Computed values

TiFe2Rh (F-43m), (110) slab, 8.3 Å thick film by DFT-r2SCAN (remark: doubtful) => work function 4.5 eV
Ba4Ga(CN2)N3 (P21/c) by DFT-r2SCAN => hull distance 0.0 meV per atom, cohesion energy 4.68 eV atom⁻¹, mass per unit volume 5.36 g/cm^3
Ti5Nb (Amm2) by DFT (LDA) => theoretical electronic band gap 0.0 eV
Sr2NiCuSn4 (Amm2) by DFT-r2SCAN => average volume per atom 25 Å3/atom